{"compound": "UNi₄P₂", "space_group": "#136", "method": "r2SCAN meta-GGA", "E_form [eV per atom]": -0.73}
{"compound": "Al2O3", "space_group": "Pna21", "method": "r2SCAN meta-GGA", "E_form [eV per atom]": -3.28, "lab value": "formation enthalpy -397 kcal/mol (κ, 298 K)"}
{"compound": "La₂Mg₄RhAu", "space_group": "#38", "method": "r2SCAN meta-GGA", "lightness (L*)": 81, "CIE 1976 a* coordinate": 0.00, "CIELAB b*": 1, "chroma in the CIE L*a*b* colour space": 1}
{"compound": "Ga₂TeSe₂", "space_group": "#9", "method": "r²SCAN+rVV10", "EFG tensor eigenvalue Vzz for Te [×10²¹ V/m²]": -25.5, "(Vxx − Vyy)/Vzz at the Te site": 0.21}
{"compound": "AgHg₂AlS₄", "space_group": "#121", "system": "Hᵢ, in the growth that favours it most", "method": "r²SCAN with HSE06 band edges", "defect formation energy at mid-gap [eV]": 0.68}
{"compound": "full-Heusler TiMnRh₂", "method": "r2SCAN meta-GGA", "cell volume per atom [Å3/atom]": 14.3}
{"compound": "CaLuRh₂", "space_group": "#123", "method": "HSE03+SOC", "remark": "doubtful", "density of states within about 0.2 eV of the Fermi energy [states/eV per atom]": 0.325, "mean Fermi speed [10⁵ m/s]": 6.749}
{"compound": "Föppl-structure LiO", "system": "+1.6% biaxial strain in the (10-10) plane", "method": "r2SCAN meta-GGA", "c-axis length [Å]": 7.702, "theoretical density [g/cm³]": 2.349, "average nearest-neighbour interatomic distance [Å]": 1.786, "minimum first-shell distance around Li [Å]": 1.950, "longest Li bond length in the first coordination shell [Å]": 2.153, "lattice strain Δd/d0 of the (10-10) planes [%]": -0.699, "lab value": "unstrained LiO (hexagonal, P63/mmc): c = 7.71 Å, density 2.31 g/cm³ (298 K)"}
{"compound": "Li2CaGeO4", "space_group": "I-42m", "method": "r2SCAN meta-GGA", "highest phonon frequency ω_max [1/cm]": 819, "highest LO phonon frequency at Γ [1/cm]": 819, "phonon band center [1/cm]": 394, "Debye temperature θD from the average phonon frequency [K]": 756, "largest gap in the phonon spectrum [1/cm]": 124, "zero-point vibrational energy [meV atom⁻¹]": 73.3}
{"compound": "Y₃Sc₂Ag₃", "space_group": "#71", "method": "r2SCAN meta-GGA", "elastic modulus c11 [GPa]": 101, "elastic modulus c12 [GPa]": 49.7, "elastic modulus c13 [GPa]": 52.2, "elastic modulus c22 [GPa]": 110, "elastic modulus c23 [GPa]": 33.3, "elastic modulus c33 [GPa]": 114}
{"compound": "Ba2NF", "space_group": "P-3m1", "method": "r2SCAN meta-GGA", "E_form [eV per atom]": -1.96}
{"compound": "HfCo4Ru", "space_group": "F-43m", "method": "r2SCAN meta-GGA", "Hf local moment [μB]": -0.30, "Co local moment [μB]": 1.85, "Ru local moment [μB]": 1.29}
{"compound": "Bi₃MnO₇", "space_group": "#6", "method": "r²SCAN+U", "avg. Bader vol. (Bi) [Å³]": 17.3, "avg. Bader vol. (Mn) [Å³]": 7.0, "avg. Bader vol. (O) [Å³]": 13.3}
{"compound": "Mg₆CdZnO₈", "space_group": "#123", "system": "V(Cd)", "method": "r²SCAN with HSE06 band edges", "remark": "further charges may be stable", "(−/2−) thermodynamic transition level above the valence band edge [eV]": 0.36, "(−/2−) thermodynamic transition level below the conduction band edge [eV]": 2.60}
{"compound": "PbTi4O9", "space_group": "C2", "system": "on the lattice of PbGe4O9", "method": "MACE-MPA-0 (machine-learned potential)", "min. optical phonon freq. at Γ (imag. as negative) [1/cm]": 24.99}
{"compound": "Ba₃Mg₂Au₄Ga₂", "space_group": "#164", "method": "r2SCAN meta-GGA", "average Bader charge of Ba [e]": 1.27, "average Bader charge of Mg [e]": 1.41, "average Bader charge of Au [e]": -1.61, "average Bader charge of Ga [e]": -0.09}
{"compound": "Mg₁₄ZnFeO₁₆", "space_group": "#47", "method": "r²SCAN+U", "avg. Bader vol. (Mg) [Å³]": 4.5, "avg. Bader vol. (Zn) [Å³]": 8.4, "avg. Bader vol. (Fe) [Å³]": 9.0, "avg. Bader vol. (O) [Å³]": 13.8}
{"compound": "Bi₄VTe₇", "space_group": "#164", "system": "at 300 K", "method": "r²SCAN+rVV10", "single-grain lattice thermal conductivity κl (a axis, 100 nm grain) [W/mK]": 1.5, "b-axis lattice thermal conductivity of a single 100 nm grain [W/mK]": 1.5, "κL ∥ c (within one 100 nm grain) [W/mK]": 0.27}
{"compound": "Pd₂Te₃", "space_group": "#166", "method": "r2SCAN meta-GGA", "calculated Eg [eV]": 0.00}
{"compound": "HoNiSb₂", "space_group": "#129", "method": "r2SCAN meta-GGA", "avg. Bader vol. (Ho) [Å³]": 16.7, "avg. Bader vol. (Ni) [Å³]": 14.3, "avg. Bader vol. (Sb) [Å³]": 28.2}
{"compound": "Mg₃Y₃IrSi₂", "space_group": "#189", "method": "PET-OMat-S (machine-learned potential)", "min. optical phonon freq. at Γ (imag. as negative) [1/cm]": 100.8}
{"compound": "SrSnSiO₅", "space_group": "#15", "system": "free holes", "method": "HSE06 + spin-orbit coupling", "900 K Seebeck coefficient when doped to 1e+18 carriers per cubic centimeter [μV K⁻¹]": 774, "900 K Seebeck coefficient when doped to 1e+19 carriers per cubic centimeter [μV K⁻¹]": 575, "900 K Seebeck coefficient when doped to 1e+20 carriers per cubic centimeter [μV K⁻¹]": 377, "900 K Seebeck coefficient when doped to 1e+21 carriers per cubic centimeter [μV K⁻¹]": 178}
{"compound": "Li(110)/Ir₄Si₅(10-1), lattice match 4", "method": "r²SCAN+rVV10", "work of interfacial separation [J/m2]": 2.53, "closest atomic contact across the interface [Å]": 2.44, "work function of Li minus that of Ir₄Si₅ [eV]": -1.38}
{"compound": "YZrAs", "system": "(100)-cut slab, about 8 Å thick (on the ordered crystal's own axes)", "method": "PBEsol+SOC", "vacuum work function [eV]": 3.57}